Calculated properties

Calculations on LiWSbO6 (Pbcn) with DFT (r2SCAN) yield a Sb-site Vzz of 5.54 ×10²¹ V/m², an EFG asymmetry parameter η at the Sb site of 0.87, a Sb NQCC (absolute value) of 72.7 MHz and a highest Sb NQR frequency of 19.6 MHz.